Calculated properties

[DFT (r2SCAN)] CoRh2Ir (I4/mmm): stiffness coefficient c11 = 401 GPa, stiffness coefficient c12 = 208 GPa, stiffness coefficient c13 = 196 GPa, stiffness coefficient c33 = 444 GPa, stiffness coefficient c44 = 200 GPa, stiffness coefficient c66 = 182 GPa
[r2SCAN+rVV10] Sc16Ni4KGe4Te16 (No. 187): volume per atom = 26.4 Å³ per atom
[r2SCAN+rVV10] amorphous Ge36Te35Se29 (remark: a learned potential made the glass; this method failed its lab check; its conductivities tend to be low): AF thermal conductivity at 600 K = 0.142 W m-1 K-1
[DFT (r2SCAN)] RhIrLa2B2N2 (No. 115): unit-cell parameter a = 3.879 Å, c-axis length = 7.519 Å, crystallographic density Dx = 9.139 g cm⁻³, average distance from each atom to its closest neighbor = 1.918 Å, shortest interatomic contact = 1.477 Å
[DFT (r2SCAN)] Sr8Zn2Ga (C2/m): compression modulus = 17 GPa
[r2SCAN with HSE06 band edges] double perovskite TaScBa2O6 (No. 225), Sc_Ta, in the growth that favours it most (remark: further charges may be stable): ΔEf(q = 0) with the Fermi energy at the VBM = 2.13 eV, ΔEf(q = -1) with the Fermi energy at the VBM = 2.46 eV, ΔEf(q = -2) with the Fermi energy at the VBM = 3.36 eV
[DFT (r2SCAN)] YP2O7 (No. 205): EFG tensor eigenvalue Vzz for Y = 1.00 ×10²¹ V/m², yttrium electric field gradient (EFG) asymmetry parameter = 0.00, EFG tensor eigenvalue Vzz for P = 5.75 ×10²¹ V/m², phosphorus electric field gradient (EFG) asymmetry parameter = 0.00
[r2SCAN+rVV10 with HSE06 band edges] Sc2O2S(0001) deposited on CdTe(111)B: valence band offset (Sc2O2S relative to CdTe) = -1.12 eV, conduction band offset (Sc2O2S relative to CdTe) = 0.828 eV
[r2SCAN+rVV10] amorphous Si-C-N (40 at.% C and 11 at.% N, balance Si, ρ = 2.613 g/cm³) (remark: a learned potential made the glass; the glass is under strong stress): Cahill–Pohl κ_min at room temperature = 1.5 W m-1 K-1, Cahill-Pohl minimum thermal conductivity at high temperature = 2.3 W m-1 K-1, longitudinal wave velocity = 9.82 km/s, S-wave velocity = 6.34 km/s
[DFT-LDA] Ti7Mn2 intermetallic (No. 12), (001) surface, 17.9 Å film (remark: doubtful: it includes the strain energy of another functional's geometry): γ_surf = 2.04 J/m2
[DFT (r2SCAN)] Ag12GaSn3 (P4/mmm): total DOS at the Fermi energy calculated with SOC = 0.29 per eV per atom
[DFT (r2SCAN)] Mg14CdZnO16 (magnesium cadmium zinc oxide) (No. 47): energy above the ground-state hull = 37 meV per atom, cohesion energy = 4.99 eV atom⁻¹, crystallographic density Dx = 4.17 g cm⁻³
[DFT (r2SCAN)] Ca2MnN3 (calcium manganese nitride) (No. 15), at 300 K: size of cubic forces relative to harmonic forces in per cent for classical thermal motion = 15, percentage contribution of four-phonon processes to the scattering of heat-carrying phonons = 17, percentage of lattice thermal conductivity from wave-like tunnelling = 26
[r2SCAN+U] NiSb2O4 (P42/mbc): stiffness coefficient c11 = 75.1 GPa, stiffness coefficient c12 = 64.7 GPa, stiffness coefficient c13 = 43.3 GPa, stiffness coefficient c33 = 136 GPa, stiffness coefficient c44 = 25.0 GPa, stiffness coefficient c66 = 46.6 GPa
[r2SCAN+rVV10] cadmium(II) telluride (CdTe) (No. 62): crystallographic density Dx = 6.01 g cm⁻³, cohesion energy = 2.34 eV atom⁻¹ [lab value: CdTe (F-43m): cohesive energy 99 kcal/mol; CdTe (cubic, F-43m): density 5.86 g/cm³]
[DFT (r2SCAN)] Cu13Si2 (copper silicide) (No. 2): compression modulus = 163 GPa
[r2SCAN+rVV10] MnPtSe4 (manganese platinum selenide) (No. 12), at 300 K: a-axis lattice thermal conductivity of a single 100 nm grain = 3.1 W m-1 K-1, phonon thermal conductivity in the b direction inside one 100 nm grain = 15 W m-1 K-1, κL along c in a single 100 nm grain = 8.9 W m-1 K-1
[hybrid DFT (HSE06)] Mo3AlGa2Sb3 (molybdenum aluminum gallium antimonide) (No. 42), -2.4% biaxial strain in the (100) plane, other dimensions held: calculated E_gap = 0.00 eV
[r2SCAN+rVV10] CsYbS2 (R-3m): phonon band center = 148 cm^-1, TD derived from the average phonon frequency = 284 K, largest phonon DOS gap = 66 cm^-1, vibrational energy at 0 K = 27.5 meV per atom, cV(298 K) = 0.256 J g⁻¹ K⁻¹
[r2SCAN+U] CmTiO3 (Pnma): energy above the ground-state hull = 0.0 meV per atom, crystallographic density Dx = 9.37 g cm⁻³, total magnetic moment = 6 μB per formula unit, spin-orbit-corrected formation energy per atom = -3.443 eV atom⁻¹
[r2SCAN+D4] TiNb2 intermetallic (No. 164): volume per atom = 17.6 Å³ per atom
[r2SCAN+U] Ra2UF8 (radium uranium fluoride) (No. 12): mean atoms-in-molecules (AIM) basin volume for Ra = 25.9 Å^3, mean atoms-in-molecules (AIM) basin volume for U = 16.5 Å^3, mean atoms-in-molecules (AIM) basin volume for F = 14.3 Å^3
[dielectric-dependent PBE0] a-La0.8Al0.2O1.5–InGaAs2 interface (remark: a learned potential made the glass; this method failed its lab check): calculated Eg (insulator) = 5.487 eV
[DFT (r2SCAN)] Hf4CoN2 (hafnium cobalt nitride) (No. 63): total DOS at the Fermi energy calculated with SOC = 0.38 per eV per atom, atomization energy per atom with SOC = 6.74 eV atom⁻¹